Simulation summary

dhcp palladium [No. 194] by GFN1-xTB (tight binding) -> unit cell volume 63.52 Å³, number of atoms in the cell 4, volume per atom 15.88 Å³
ZrTa2W3 [No. 10] by DFT (r2SCAN) -> unit cell volume (6 atoms) 104.0 Å³, volume per atom 17.33 Å³
MoTaO4 [No. 10] by rev-vdW-DF2 -> unit cell volume (6 atoms) 77.26 Å³
SrNiIr [Imma] by DFT (r2SCAN) -> unit cell volume 214.1 Å³, number of formula units Z 4
HfNbGe [No. 139] by DFT (r2SCAN) -> unit cell volume (Z = 4) 218.9 Å³, volume per atom 18.24 Å³
In8WSSe6 [No. 156] by r²SCAN+rVV10 -> unit cell volume 447.5 Å³, number of atoms in the cell 16
Ni2GeTe5 [No. 6] by r²SCAN+rVV10 -> unit cell volume 1157 Å³, number of atoms in the cell 48
Al3N2Sb [P3m1] by DFT (LDA) -> unit cell volume (6 atoms) 88.89 Å³, volume per atom 14.81 Å³
B6Sb5P [No. 157] by r²SCAN+D3(BJ) -> unit cell volume 199.1 Å³, number of formula units Z 1, volume per atom 16.59 Å³
Sc2Co3Ga [R-3m] by HSE03 -> unit cell volume (hexagonal axes, 18 atoms) 249.8 Å³
ordered SnSi1.5Ge0.5C2 [No. 160] by MACE-MPA-0 (machine-learned potential) -> unit cell volume (hexagonal axes) 444.3 Å³, number of atoms in the cell 30
AcTeBr [No. 59] by DFT (r2SCAN) -> unit cell volume 263.3 Å³, number of atoms in the cell 6, volume per atom 43.88 Å³
fcc platinum by LAK -> unit cell volume (4 atoms) 64.28 Å³, volume per atom 16.07 Å³
ZrPtGa [No. 62] by DFT (r2SCAN) -> unit cell volume (Z = 4) 207.0 Å³
CsGaH4 [No. 62] by DFT (r2SCAN) -> unit cell volume (24 atoms) 463.9 Å³
GaAl4P2Sb2As [C2] by DFT-PBEsol -> unit cell volume 966.0 Å³, number of formula units Z 4
BAl3P3Sb [No. 156] by hybrid DFT (HSE06) -> unit cell volume (Z = 1) 161.5 Å³, volume per atom 20.19 Å³
Mg4TiGe3O12 [No. 146] by hybrid DFT (HSE06) -> unit cell volume (hexagonal axes) 588.0 Å³, number of atoms in the cell 60
Rb2LiInI6 [No. 225] by r²SCAN+rVV10 -> unit cell volume 1590 Å³, number of formula units Z 4, volume per atom 39.76 Å³
HfAuGa [No. 187] by DFT (r2SCAN) -> unit cell volume (Z = 2) 108.7 Å³, volume per atom 18.12 Å³
sulvanite-type Cu3NbTe4 by DFT (r2SCAN) -> unit cell volume 212.0 Å³, number of formula units Z 1, volume per atom 26.50 Å³
Ni3Sn4 [C2/m] by DFT (LDA) -> unit cell volume (14 atoms) 240.6 Å³, volume per atom 17.18 Å³
AgNO3 [R-3c] by MACE-MPA-0 (machine-learned potential) -> unit cell volume (hexagonal axes) 431.0 Å³, number of atoms in the cell 30
K2Be2AsP [No. 187] by DFT-PBEsol -> unit cell volume 128.0 Å³, number of formula units Z 1
ordered Mg0.5Cd0.5In0.5Ga1.5O4 [No. 160] by DFT-PBEsol -> unit cell volume (hexagonal axes) 486.5 Å³, number of atoms in the cell 42, volume per atom 11.58 Å³
Cs6CdZnBr10 [No. 121] by DFT-PBE -> unit cell volume 1544 Å³, number of formula units Z 2
NiZnAl [No. 131] by SCAN -> unit cell volume (Z = 2) 86.22 Å³
beta-NiZn [No. 221] by DFT-PBEsol -> unit cell volume 22.97 Å³, number of formula units Z 1
AlW2MoO8 [No. 13] by r²SCAN+U -> unit cell volume (24 atoms) 259.9 Å³
Mg23GeN16 [No. 1] by r²SCANh -> unit cell volume 489.2 Å³, number of atoms in the cell 40
VIrCo [P63/mmc] by hybrid DFT (HSE06) -> unit cell volume (Z = 2) 72.45 Å³
Ca3NP [No. 62] by DFT-PBEsol -> unit cell volume 406.9 Å³, number of atoms in the cell 20, volume per atom 20.34 Å³